| formula | symmetry | system | method | remark | result |
|---|---|---|---|---|---|
| InCrTaO6 | P42nm | - | r2SCAN+U shifted to the HSE06 gap | - | theoretical offset of the absorption onset above the band gap 0.02 eV; direct absorption onset at α = 10 μm⁻¹ 2.37 eV; α at 589 nm (direct transitions only) 2.4 per μm; photovoltaic efficiency limit of a 0.5 μm film from direct optical transitions 24.5 % |
| InPdSr(100) surface | Pnma | outermost layer Sr, subsurface In | r²SCAN | - | half the trace of the surface stress tensor (tensile positive) 1.0 N/m |
| Fr₂Rh₃Se₄ | Fmmm | - | r2SCAN+rVV10 | - | theoretical electronic band gap 0.57 eV |
| CdCl₆MgMn | P4₂nm | - | r2SCAN+U | - | Curie–Weiss θ -5.2 K |
| As₂Ge₅Te₈ | P3̄m1 | - | HSE06 | - | theoretical electronic band gap of a single layer 0.30 eV |
| amorphous silicon strontium phosphorus oxide (Sr/(Si+Sr+P) = 0.23, P/(Si+Sr+P) = 0.22) | - | - | r2SCAN+rVV10 | a learned potential made the glass | density (d) 2.910 g/cm^3; Young modulus 60.050 GPa; average coordination number of the cations 4.646; avg. bond length 1.926 angstrom; formation energy per atom -2.932 eV/atom |
| CuPrSi | P6₃/mmc | - | r²SCAN | - | number of 5d electrons per praseodymium atom in filled states 2.1; DOS-weighted average of E − E_F over occupied Pr 5d states -2.37 eV; number of 3d electrons per copper atom in filled states 9.7; DOS-weighted average of E − E_F over occupied Cu 3d states -3.35 eV; number of 3p electrons per silicon atom in filled states 3.3; DOS-weighted average of E − E_F over occupied Si 3p states -2.20 eV |
| Na2Cu2HfSe4 | C2/m | - | r²SCAN | - | volume 20.8 Å3/atom |